{"formula": "CaLaSi₄", "sg": "I4̄m2", "xc": "r²SCAN", "magnetic moment per formula unit [μB]": 0.00}
{"formula": "Zr₂MnCo₆Sn₃", "sg": "Immm", "xc": "r2SCAN+rVV10", "remark": "another spin order may be lower", "net magnetisation [μB per formula unit]": 9.00}
{"formula": "V3WMn8Al2Si2", "sg": "P4/mmm", "xc": "r²SCAN", "magnetic moment [μB per formula unit]": 18.86}
{"formula": "InTa₂N₂", "sg": "P3m1", "xc": "r²SCAN", "net moment [μB/formula unit]": 0.5}
{"formula": "Na₂LiRhH₄", "sg": "Cmcm", "xc": "r²SCAN", "net magnetic moment [μB/formula unit]": 0.00}
{"formula": "Ru3CoAgAl4", "sg": "Fmm2", "xc": "PBEsol", "remark": "another spin order may be lower", "total spin moment [μB/formula unit]": 2.06}
{"formula": "Y₂PdAg₂", "sg": "I4/mmm", "xc": "r²SCAN", "total spin moment [μB per formula unit]": 0.00}
{"formula": "MnCu₃Al₄", "sg": "P4/mmm", "xc": "r²SCAN", "remark": "other calculations of this phase find no net moment", "magnetic moment [μB/formula unit]": 2.85}